{"compound": "rhombohedral HgFr₄P₂", "space_group": "R3̄m", "method": "r2SCAN+rVV10", "hole effective mass in the ab plane [mₑ]": 1.1, "hole effective mass along the c axis [mₑ]": 1.1}
{"compound": "triclinic C₁₅H₂₁N₂P", "space_group": "P1̄", "method": "r2SCAN+rVV10", "effective hole mass 13° away from the [101̄] direction [mₑ]": 23, "effective hole mass 24° away from the [101] direction [mₑ]": 25}
{"compound": "tetragonal Cu₂RaO₂", "space_group": "I4₁/amd", "method": "r2SCAN", "hole effective mass in the ab plane [mₑ]": 3.3, "hole effective mass along the c axis [mₑ]": 0.56}
{"compound": "rhombohedral CeLa₃Cs₃S₈", "space_group": "R3̄m", "method": "r2SCAN+rVV10", "hole effective mass in the ab plane [mₑ]": 1.4, "hole effective mass along the c axis [mₑ]": 1.9}